Crystal, Space group, Method, Result
Sn5C4Ge, R3m, rev-vdW-DF2, "cell volume (hexagonal axes, 30 atoms) 551.6 Å³; volume per atom 18.39 Å³"
T′-lanthanum copper oxide, I4/mmm, CHGNet 0.3.0 (machine-learned potential), cell volume (Z = 2) 203.9 Å³; volume per atom 14.57 Å³
CaLa2Pt2, P4/mbm, MACE-MPA-0 (machine-learned potential), cell volume 266.7 Å³; number of atoms in the cell 10; volume per atom 26.67 Å³
Y4PtSn8, Pmm2, DFT (r2SCAN), cell volume (Z = 1) 333.3 Å³; volume per atom 25.64 Å³
RuCu3Al4, P4/mmm, DFT (PBEsol), cell volume 104.0 Å³; number of atoms in the cell 8; volume per atom 12.99 Å³
LiVPtZn, F-43m, PET-OMat-S (machine-learned potential), cell volume (Z = 4) 217.1 Å³
GaWN2, P63/mmc, DFT (PBEsol), cell volume 84.41 Å³; number of atoms in the cell 8
Be12Ta, I4/mmm, DFT (r2SCAN), cell volume 224.2 Å³; number of atoms in the cell 26
Zr3Ti2N5, I4/mmm, r2SCAN+D3(BJ)-ATM, cell volume (20 atoms) 222.0 Å³; volume per atom 11.10 Å³
rock-salt hafnium(III) nitride, Fm-3m, hybrid DFT (HSE06), cell volume (Z = 4) 92.38 Å³
Pt8AgAu, P2/m, OFR2, cell volume 154.1 Å³; number of formula units Z 1
Ba2As, Fm-3m, DFT (PBEsol), cell volume 460.3 Å³; number of formula units Z 4
VPt3Zn2, P4/mmm, PET-MAD-S 1.6 (machine-learned potential), cell volume (Z = 1) 85.16 Å³; volume per atom 14.19 Å³
SnF4, I4/mmm, DFT (r2SCAN), cell volume 130.8 Å³; number of atoms in the cell 10
Ta2NbP, Cmcm, PET-OMAD-S (machine-learned potential), cell volume (Z = 4) 258.1 Å³; volume per atom 16.13 Å³
MgTe, Cmc21, DFT (PBE), cell volume (Z = 4) 275.3 Å³; volume per atom 34.42 Å³
SnBeS2, P-6m2, rVV10, cell volume (8 atoms) 197.3 Å³
NiZnSi, P4/nmm, DFT (r2SCAN), cell volume 82.44 Å³; number of atoms in the cell 6
BiSb3P4S4, P1, rVV10, cell volume 326.7 Å³; number of formula units Z 1; volume per atom 27.22 Å³
V6SnGe, Pm-3, r2SCAN+D3(BJ), cell volume 111.2 Å³; number of atoms in the cell 8
Bi4Se3, R-3m, PET-OMAD-S (machine-learned potential), "cell volume (hexagonal axes, 21 atoms) 620.6 Å³"
In3GaP4, R3m, PET-OMat-S (machine-learned potential), cell volume (hexagonal axes) 601.1 Å³; number of formula units Z 3
YCoFeO5, P21/c, r2SCAN+U, cell volume (Z = 4) 348.2 Å³
zinc metatitanate (ZnTiO3), C2/m, DFT (PBEsol), cell volume (Z = 4) 230.8 Å³
Li2MgGeTe4, I-4, DFT (r2SCAN), cell volume 504.0 Å³; number of formula units Z 2
PtAg2, I4/mmm, DFT (PBE), cell volume 101.1 Å³; number of atoms in the cell 6
CSi7, Pm, DFT (PBEsol), cell volume (Z = 1) 137.2 Å³
HfZrMo4, F-43m, MACE-MPA-0 (machine-learned potential), cell volume 434.4 Å³; number of atoms in the cell 24
SnSi5Ge6, P3m1, PET-MAD-S 1.6 (machine-learned potential), cell volume 270.3 Å³; number of formula units Z 1
Ge5SSe3Te, I4mm, PET-OMAD-S (machine-learned potential), cell volume 445.4 Å³; number of atoms in the cell 20
6R-calcium disilicide, -, DFT (r2SCAN), cell volume (hexagonal axes) 393.7 Å³; number of atoms in the cell 18; volume per atom 21.87 Å³
InAlBAs3, Pmn21, DFT (PBEsol), cell volume (12 atoms) 250.8 Å³